Calculated properties

Task: estimate the r2SCAN+rVV10 result for chalcopyrite ZnSnSb2(110) grown on orthorhombic FeSe2(001).
Answer: separation work 0.95 J m-2, shortest film–substrate distance 2.47 Å and interface dipole potential step ΔV -0.34 eV

Task: estimate the r2SCAN+rVV10 result for cubic LaNi2(100) grown on fcc Cu(100), fit 2.
Answer: separation work 3.15 J m-2, shortest film–substrate distance 2.47 Å and contact potential V_c -1.13 eV

Task: estimate the r2SCAN+rVV10 result for the interface between Hf(0001) and GaPO4(01−12) (berlinite type) (remark: this method failed its lab check).
Answer: ideal work of separation (W_sep) 2.49 J m-2, work of adhesion (capped at twice the metal surface energy) 2.49 J m-2 and contact angle θ 81 deg

Task: estimate the r2SCAN+rVV10 result for cubic Fe(100) grown on stannite Cu2CdGeTe4(001) (remark: this method failed a lab check: work of separation).
Answer: separation work 1.83 J m-2

Q: What does r2SCAN+rVV10 give for orthorhombic IrSi(011) grown on α-W(110)?
A: The separation work is 4.42 J m-2, the shortest film–substrate distance is 2.43 Å and the contact potential V_c is -0.162 eV.

Task: estimate the r2SCAN+rVV10 result for hexagonal ScB2(0001) grown on hexagonal WS2(0001) (remark: this method failed a lab check: work of separation).
Answer: separation work 2.45 J m-2

Q: What does r2SCAN+rVV10 give for perovskite Ti3AlN(100) grown on α-W(110)?
A: The separation work is 4.21 J m-2, the shortest film–substrate distance is 2.53 Å and the contact potential V_c is -0.867 eV.

Task: estimate the r2SCAN+rVV10 result for R-3m PtCoO2(0001) on F-43m ZnS(111)A (remark: this method failed a lab check: work of separation).
Answer: separation work 2.32 J m-2